{"compound": "Na6Mn5S8", "space_group": "C2", "method": "r2SCAN", "crystallographic density Dx [g/cm³]": 2.54, "cohesive energy Ec [eV atom⁻¹]": 3.63}